Calculated properties

[r²SCAN, of the electrons alone, at long wavelengths] Na₂Be(CO₃)₂ [C2, no. 5]: refractive index n = 1.487, Δn = 0.080
[PBEsol, of the electrons alone, at long wavelengths] InTiNbN₄ [Ima2, no. 46]: refractive index n = 3.433, Δn = 0.115
[r²SCAN, of the electrons alone, at long wavelengths] Re₃SnAs₆ [Cmce, no. 64]: refractive index n = 4.759, Δn = 0.048
[r²SCAN, of the electrons alone] LiYO2 [R-3m]: refractive index n = 1.898, Δn = 0.185
[r²SCAN, of the electrons alone, at long wavelengths] TlPb₂Se₂Cl [I4/mmm, no. 139]: refractive index n = 3.230, Δn = 0.665
[r²SCAN, of the electrons alone, at long wavelengths] Hg₂SnS₄ [I-4, no. 82]: refractive index n = 2.664, Δn = 0.035
[r²SCAN, of the electrons alone, at long wavelengths] Li₂SrSiS₄ [I-42m, no. 121]: refractive index n = 2.074, Δn = 0.000
[r²SCAN, of the electrons alone] AgLuTe2 [P-4n2]: refractive index n = 3.215, Δn = 0.065
[r²SCAN, of the electrons alone, at long wavelengths] CsGaO₂ [Cm, no. 8]: refractive index n = 1.675, Δn = 0.035
[r²SCAN, of the electrons alone, at long wavelengths] Nd₂TiN₂S₂ [I4/mmm, no. 139]: refractive index n = 3.226, Δn = 0.426
[r²SCAN, of the electrons alone, at long wavelengths] RbLuS₂ [R-3m, no. 166]: refractive index n = 2.128, Δn = 0.212